Computed values

* BMgPdRh2 in P2/m: HSE12s D(E) averaged from about 0.4 eV below to about 0.4 eV above EF 0.620 states/eV per atom
* BaSb2Sn4 in R-3m: r²SCAN+rVV10 single-crystal elastic constant C11 51.0 GPa, single-crystal elastic constant C12 37.8 GPa, single-crystal elastic constant C13 27.9 GPa, single-crystal elastic constant C44 20.5 GPa, single-crystal elastic constant C14 6.3 GPa